crystal, space group, functional, result
Mn2(SO4)(OH)2, C2/c, r²SCAN+U, vibrational contribution to the free energy at 50 K 123 meV atom⁻¹; vibrational contribution to the free energy at 100 K 121 meV atom⁻¹; vibrational contribution to the free energy at 200 K 113 meV atom⁻¹; vibrational contribution to the free energy at 298 K 99 meV atom⁻¹; vibrational contribution to the free energy at 600 K 25 meV atom⁻¹; vibrational contribution to the free energy at 1000 K -121 meV atom⁻¹
SrNiAgGe2, I-4m2, r2SCAN, Sr 4d PDOS at E_F (states/eV/Sr atom) 0.46; Ni 3d PDOS at E_F (states/eV/Ni atom) 1.00; Ag 4d PDOS at E_F (states/eV/Ag atom) 0.11; Ge 4s PDOS at E_F (states/eV/Ge atom) 0.045; Ge 4p PDOS at E_F (states/eV/Ge atom) 0.49
ScPd2Si2, P4/nmm, r2SCAN, ε_1 at 633 nm 1.7; dielectric loss factor ε″ at 633 nm wavelength 17
Ti3SbS8, R-3m, r²SCAN+rVV10, cell volume per atom 21.0 A^3/atom